Calculated properties

cubic K<sub>2</sub>MnCl<sub>6</sub> in Fm-3m was studied in r²SCAN+U, where its distance to the convex hull equals 0.0 meV/atom and its density equals 2.51 g/cm³. Measurements on it find a density of 2.56 g/cm³ (K2PtCl6 type, powder, X-ray density).

Within r²SCAN+U, tetragonal MnInCl<sub>2</sub>F in P4/mmm is found to have a distance to the convex hull of 29 meV/atom and a density of 3.95 g/cm³.

triclinic C<sub>14</sub>H<sub>12</sub>BrClOS in P1 was studied in r²SCAN+rVV10, where its distance to the convex hull equals 208 meV/atom, its crystal binding energy relative to isolated atoms equals 4.88 eV/atom and its density equals 1.71 g/cm³.

monoclinic Ba<sub>8</sub>IrCu<sub>2</sub> in C2/m was studied in r²SCAN+rVV10, where its distance to the convex hull equals 70 meV/atom, its crystal binding energy relative to isolated atoms equals 3.10 eV/atom, its density equals 4.41 g/cm³ and its formation energy E<sub>f</sub> calculated with spin–orbit coupling (SOC) equals -0.026 eV/atom.

K2Os(OH)6 in P-1 was studied in r²SCAN, where its distance to the convex hull equals 30 meV/atom, its crystal binding energy relative to isolated atoms equals 3.97 eV/atom, its density equals 4.10 g/cm³ and its formation energy E<sub>f</sub> calculated with spin–orbit coupling (SOC) equals -1.246 eV/atom.

Within r²SCAN+rVV10, triclinic C<sub>9</sub>H<sub>19</sub>B<sub>10</sub>N in P-1 is found to have a distance to the convex hull of 174 meV/atom, a crystal binding energy relative to isolated atoms of 4.75 eV/atom and a density of 1.24 g/cm³.

monoclinic LaBi<sub>5</sub>O<sub>9</sub> in Cm was studied in r²SCAN+rVV10, where its distance to the convex hull equals 73 meV/atom, its crystal binding energy relative to isolated atoms equals 4.54 eV/atom, its density equals 8.89 g/cm³ and its formation energy E<sub>f</sub> calculated with spin–orbit coupling (SOC) equals -1.553 eV/atom.

trigonal Ca<sub>2</sub>SnS<sub>3</sub> in P-3m1 was studied in r²SCAN, where its distance to the convex hull equals 63 meV/atom, its crystal binding energy relative to isolated atoms equals 4.46 eV/atom, its density equals 3.42 g/cm³ and its formation energy E<sub>f</sub> calculated with spin–orbit coupling (SOC) equals -1.735 eV/atom.

Within r²SCAN, LiBaAgGeS4 in I-4 is found to have a distance to the convex hull of 0.0 meV/atom, a crystal binding energy relative to isolated atoms of 3.97 eV/atom and a density of 4.07 g/cm³.

Within r²SCAN, scheelite-type KOsO<sub>4</sub> is found to have a distance to the convex hull of 0.0 meV/atom, a crystal binding energy relative to isolated atoms of 4.79 eV/atom, a density of 4.78 g/cm³ and a formation energy E<sub>f</sub> calculated with spin–orbit coupling (SOC) of -1.403 eV/atom.

Within r²SCAN+rVV10, tetragonal Cs<sub>4</sub>PaSe<sub>4</sub> in I-42m is found to have a distance to the convex hull of 87 meV/atom, a crystal binding energy relative to isolated atoms of 3.74 eV/atom, a density of 4.51 g/cm³ and a formation energy E<sub>f</sub> calculated with spin–orbit coupling (SOC) of -1.436 eV/atom.

RaGa2GeSe6 in P1 was studied in r²SCAN+rVV10, where its distance to the convex hull equals 0.0 meV/atom, its crystal binding energy relative to isolated atoms equals 3.79 eV/atom, its density equals 5.61 g/cm³ and its formation energy E<sub>f</sub> calculated with spin–orbit coupling (SOC) equals -0.987 eV/atom.